DFT results

We ran PBEsol+DMFT on tetragonal Pd2InHf (P4/mmm) and found that its Sommerfeld parameter γ is 5.032 mJ/(mol K²).
We ran PBEsol+DMFT on trigonal Hf2VS2Se4 (P3m1) (in the unit cell of Hf2TaS2Se4) and found that its Sommerfeld parameter γ is 51.687 mJ/(mol K²).
We ran PBEsol+DMFT on orthorhombic LiAgCu4Ga2S8 (Amm2) (ε_biax = -2% in the (010) plane) and found that its Sommerfeld parameter γ is 27.09 mJ/(mol K²).
When tetragonal MgLa2CoAg (P4/mmm) is calculated with PBEsol+DMFT, the Sommerfeld parameter γ is 7.645 mJ/(mol K²).
When tetragonal LaRu2GeSi (I4mm) is calculated with PBEsol+DMFT, the Sommerfeld parameter γ is 5.405 mJ/(mol K²).
We ran PBEsol+DMFT on orthorhombic ZrV2C2 (Immm) and found that its Sommerfeld parameter γ is 4.785 mJ/(mol K²).
When Pt5Pd (P2/m) is calculated with PBEsol+DMFT, the Sommerfeld parameter γ is 16.860 mJ/(mol K²).
We ran PBEsol+DMFT on cubic Cr3Co (Pm-3n) and found that its Sommerfeld parameter γ is 27.140 mJ/(mol K²).